Computed values

Q: What does r2SCAN+rVV10 give for SiTe (Fm-3m, no. 225)?
A: The unit cell volume (Z = 4) is 191.1 Å³ and the volume per atom is 23.88 Å³.

Task: estimate the r2SCANh result for SrCaRuH6 (strontium calcium ruthenium hydride) (F-43m, no. 216).
Answer: unit cell volume 404.6 Å³, number of formula units Z 4 and volume per atom 11.24 Å³

Task: estimate the DFT (LDA) result for ZrPtS3Te (P3m1).
Answer: unit cell volume 126.3 Å³ and number of atoms in the cell 6

Task: estimate the DFT-PBEsol result for ScTi4N4 (scandium titanium nitride) (C2/m, no. 12).
Answer: unit cell volume 192.2 Å³ and number of formula units Z 2

Q: What does DFT-r2SCAN give for intermetallic Sc2CuAl3 (P3m1, no. 156)?
A: The unit cell volume (Z = 1) is 105.8 Å³.

Q: What does DFT-HSE06 give for intermetallic Sc5Co4Sn (P4/mmm, no. 123) (remark: doubtful: it relaxed to a cell whose proportions differ from the given one's by over 8%)?
A: The unit cell volume is 177.3 Å³ and the number of atoms in the cell is 10.

Q: What does r2SCAN+rVV10 give for Sn4S5 (tin sulfide) (I4/m, no. 87)?
A: The unit cell volume is 432.7 Å³ and the number of atoms in the cell is 18.

Task: estimate the r2SCAN+rVV10 result for β-Rb2C2O4.
Answer: unit cell volume (16 atoms) 249.9 Å³ and volume per atom 15.62 Å³

Q: What does PET-MAD-S 1.6 (machine-learned potential) give for ScNbSi (scandium niobium silicide) (P4/nmm, no. 129)?
A: The unit cell volume is 111.0 Å³ and the number of formula units Z is 2.

Task: estimate the DFT-r2SCAN result for LiCaTa2O4F (P-6c2).
Answer: unit cell volume 638.8 Å³ and number of atoms in the cell 54

Task: estimate the r2SCAN+U result for NaLuCu6O8 (Pm-3).
Answer: unit cell volume 168.3 Å³ and number of formula units Z 1

Q: What does DFT-r2SCAN give for KBaTa2O6 (P4/mmm)?
A: The unit cell volume (10 atoms) is 132.3 Å³.